According to HSE12, VWIrPt (Pmmm) has a volume of the conventional unit cell of 56.82 Å³ and a number of formula units Z of 1.
At the DFT-PBEsol level, CdPbSiTe4 (No. 160) shows a volume of the conventional unit cell (hexagonal axes) of 587.1 Å³ and a number of formula units Z of 3.
According to PET-OMAD-S (machine-learned potential), simple hexagonal tin has a volume of the conventional unit cell (1 atom) of 26.75 Å³.
According to DFT-PBEsol, zincblende SiGe (No. 216) has a volume of the conventional unit cell (8 atoms) of 170.1 Å³.
At the optPBE-vdW level, CaCu2AsSb (P3m1) shows a volume of the conventional unit cell of 109.7 Å³ and a number of atoms in the cell of 5.
At the MACE-MPA-0 (machine-learned potential) level, WGeSi (Cm) shows a volume of the conventional unit cell (18 atoms) of 259.2 Å³ and a volume per atom of 14.40 Å³.
According to DFT-PBE, TiCoCu2 (Pmmm) has a volume of the conventional unit cell (4 atoms) of 50.03 Å³.
At the DFT (r2SCAN) level, Cd4CaBaSb4 (No. 10) shows a volume of the conventional unit cell of 309.2 Å³ and a number of formula units Z of 1.
According to hybrid DFT (HSE06), HfSnB2O6 (No. 148) has a volume of the conventional unit cell (hexagonal axes) of 364.2 Å³ and a number of formula units Z of 3.
According to hybrid DFT (HSE06), Al4GaN5 (No. 119) has a volume of the conventional unit cell of 211.8 Å³ and a number of formula units Z of 2.
At the r²SCAN+U level, Ni2Cu2O5 (No. 12) shows a volume of the conventional unit cell of 349.9 Å³ and a number of formula units Z of 4.
According to DFT (r2SCAN), Al2Ga2Sr2Te5S3 (No. 1) has a volume of the conventional unit cell of 424.3 Å³ and a number of formula units Z of 1.